Simulation summary

In₃S₄ (I4₁/amd, tetragonal), Sn(In) center (6-fold site), 1-in-12 replacement; GGA-PBEsol; density of states within about 0.4 eV of the Fermi energy 0.267 states/eV per atom
CCrGaTa (P3̄m1, trigonal), Se(C) center (next to 6 Cr), 1-in-8 replacement; SOGGA; density of states within about 0.4 eV of the Fermi energy 0.694 states/eV per atom
Ru₂TaTi (Pmma, orthorhombic), superlattice with 1/1 periodicity; revTPSS; density of states within about 0.4 eV of the Fermi energy 0.714 states/eV per atom
Ge₅Si₄Sn₃ (Pm, monoclinic), B(Si) center (next to 3 Ge and 1 Si), B doping level: 6.25%; LDA; density of states within about 0.4 eV of the Fermi energy 0.098 states/eV per atom
MnPb₂ (I4/mcm, tetragonal); r²SCAN (remark: not the ground state); density of states within about 0.4 eV of the Fermi energy 0.585 states/eV per atom; spin polarization ratio near the Fermi energy -33.31 %; largest normal-mode wavenumber at the simulation cell's Brillouin-zone center 171.3 cm^-1; maximum spin magnetic moment on a single atom 4.220 μ_B
AlIr₃V₂ (P4/mmm, tetragonal), In(Al) center, 1-in-4 replacement; rev-vdW-DF2; density of states within about 0.4 eV of the Fermi energy 0.816 states/eV per atom
gamma-N₃Nb₄ (I4/mmm, tetragonal); PBEsol+SOC; density of states within about 0.4 eV of the Fermi energy 0.404 states/eV per atom
Cu₄GaInMnZn (P4mm, tetragonal), superlattice with 2/2 periodicity; r²SCAN; density of states within about 0.4 eV of the Fermi energy 0.300 states/eV per atom; spin polarization ratio near the Fermi energy -19.23 %; maximum spin magnetic moment on a single atom 3.862 μ_B
Ge₂Si₆TaTi₃ (C222, orthorhombic), Ta(Ti)⁰ center (next to 4 Ge and 6 Si), 48 atoms/cell; r2SCAN+D3(BJ)-ATM+SOC; density of states within about 0.4 eV of the Fermi energy 0.260 states/eV per atom
Bi₂NiPd₈Pt (C2/m, monoclinic), at 4.5 GPa; HSE; density of states within about 0.4 eV of the Fermi energy 0.493 states/eV per atom
ordered Sn₀.₃₇₅Si₀.₆₂₅ (P3m1, trigonal); r²SCAN; density of states within about 0.4 eV of the Fermi energy 0.177 states/eV per atom
MoO₈RuW (Cm, monoclinic), (100) plane strained biaxially by +1.5%, remaining dimensions unchanged; LDA; density of states within about 0.4 eV of the Fermi energy 0.246 states/eV per atom
Co₇Ge₆Hf₄ (Im3̄m, cubic), Ta(Hf) center, 1-in-8 replacement; r2SCAN+SOC; density of states within about 0.4 eV of the Fermi energy 0.540 states/eV per atom
Al₃CuIrNiY₃ (P6̄2c, hexagonal); LDA; density of states within about 0.4 eV of the Fermi energy 0.802 states/eV per atom
Cu₅Ni₅Sc₂ (Pmmm, orthorhombic), La(Sc) center (next to 10 Cu and 8 Ni), 1-in-4 replacement; HSE; density of states within about 0.4 eV of the Fermi energy 0.379 states/eV per atom
N₇NbTi₄Zr₂ (R3̄m, rhombohedral), Sn(Ti) center (site 2 of 2), Sn doping level: 8.33%; r²SCAN; density of states within about 0.4 eV of the Fermi energy 0.397 states/eV per atom
Ru7Co5 (P3m1), Fe substituting for Ru (site 5 of 7), 4.76% Fe; GGA-PBEsol (remark: not the ground state); density of states within about 0.4 eV of the Fermi energy 1.091 states/eV per atom; spin polarization ratio near the Fermi energy -7.01 %; net spin magnetic moment per cell 18.41 μ_B; maximum spin magnetic moment on a single atom 1.450 μ_B
Ba2Mg4Sn3Ge (P-4m2); GGA-PBEsol; density of states within about 0.4 eV of the Fermi energy 0.277 states/eV per atom
Ba₈GeP₂Pb (P4/mmm, tetragonal), superlattice with 2/2 periodicity; r²SCAN; density of states within about 0.4 eV of the Fermi energy 0.529 states/eV per atom
Al₃NbRu₆Ti₂ (P3̄m1, trigonal); OFR2; density of states within about 0.4 eV of the Fermi energy 0.691 states/eV per atom
As₂In₆NPSb₂ (Cm, monoclinic), -1.2% (001) biaxial strain; GGA-PBEsol; density of states within about 0.4 eV of the Fermi energy 0.153 states/eV per atom; energy relative to the unstrained structure 1.955 meV per atom; average in-plane stress (σxx + σyy)/2 (tensile > 0) -0.958 GPa
MnCdNi2 (I4/mmm); GGA-PBEsol; density of states within about 0.4 eV of the Fermi energy 0.444 states/eV per atom; maximum spin magnetic moment on a single atom 3.506 μ_B; magnetocrystalline anisotropy per atom (positive favours an easy axis over an easy plane) -0.010 meV per atom; magnetocrystalline anisotropy energy per unit volume (positive values favor an easy axis) -0.120 MJ/m³; M_orb for the most magnetic atomic species 0.013 μ_B; arithmetic mean of the Voigt and Reuss shear moduli 61.72 GPa
Heusler Pd₂ScSn (Fm3̄m, cubic), W(Sc) center, 1-in-8 replacement; AM05; density of states within about 0.4 eV of the Fermi energy 0.474 states/eV per atom
SrY2Al9 (R-3m); GGA-PBEsol; density of states within about 0.4 eV of the Fermi energy 0.464 states/eV per atom; arithmetic mean of the Voigt and Reuss shear moduli 40.38 GPa; modulus of elasticity (Hill average) 102.3 GPa; elastic tensor component C11 132.8 GPa; elastic tensor component C12 37.56 GPa; elastic tensor component C13 43.17 GPa
A15 V3Ge (Pm-3n), Cr substituting for Ge, 12.5% Cr; LDA; density of states within about 0.4 eV of the Fermi energy 1.197 states/eV per atom
Au₃In (Fm3̄m, cubic); HSE; density of states within about 0.4 eV of the Fermi energy 0.232 states/eV per atom
cubic titanium trifluoride, Cl(F) center, 1-in-24 replacement; LDA; density of states within about 0.4 eV of the Fermi energy 0.607 states/eV per atom; spin polarization ratio near the Fermi energy 81.99 %; net spin magnetic moment per cell 8.002 μ_B; maximum spin magnetic moment on a single atom 0.886 μ_B
GeSi₃VW (P4mm, tetragonal), Sb(Ge) center, 1-in-4 replacement; r²SCAN; density of states within about 0.4 eV of the Fermi energy 0.289 states/eV per atom
MnPt₉Sc₂ (P4/mmm, tetragonal); vdW-DF-cx; density of states within about 0.4 eV of the Fermi energy 0.703 states/eV per atom; spin polarization ratio near the Fermi energy 16.38 %; maximum spin magnetic moment on a single atom 3.796 μ_B
Ba2V2O5 (P4/mmm), Ti substituting for V, 1 in 8; OFR2; density of states within about 0.4 eV of the Fermi energy 0.413 states/eV per atom; spin polarization ratio near the Fermi energy 68.81 %; maximum spin magnetic moment on a single atom 1.974 μ_B
CMn₂ (Pnnm, orthorhombic), parallel spin alignment; HSE; density of states within about 0.4 eV of the Fermi energy 0.298 states/eV per atom; spin polarization ratio near the Fermi energy -33.36 %; maximum spin magnetic moment on a single atom 2.608 μ_B
AuPd₅Sr₈ (I4̄, tetragonal), K(Sr) center (next to 1 Au and 2 Pd), 1-in-16 replacement; r²SCAN; density of states within about 0.4 eV of the Fermi energy 0.435 states/eV per atom